Calculated properties

Formula & Symmetry & Functional & Remark & Result \\
\hline
tetragonal Ni$_{15}$Mn$_4$Sb & P4/mmm & r²SCAN & - & mean Bader basin volume (Mn) 10.1 Å³; mean Bader basin volume (Ni) 11.5 Å³; mean Bader basin volume (Sb) 15.8 Å³ \\
triclinic AlGaMgSe$_3$Te & P1 & LDA & doubtful: it includes the strain energy of another functional's geometry & formation energy -0.74 eV per atom \\
tetragonal AlGaIr$_4$Sc$_2$ & P4/mmm & r²SCAN & - & elastic constant (C11) 365 GPa; elastic constant (C12) 126 GPa; elastic constant (C13) 145 GPa; elastic constant (C33) 347 GPa; elastic constant (C44) 119 GPa; elastic constant (C66) 101 GPa \\
triclinic C$_{20}$H$_{16}$Cl$_2$O$_4$ & P$\bar{1}$ & r²SCAN+rVV10 & - & formation energy -0.19 eV per atom \\